DFT results

We ran r2SCAN on TaFeNi2 in P4/mmm and found that its volume of the conventional unit cell is 48.43 Å³ and its number of atoms in the cell is 4.
We ran r2SCAN+rVV10 on SbSe in #164 and found that its volume of the conventional unit cell (12 atoms) is 336.6 Å³.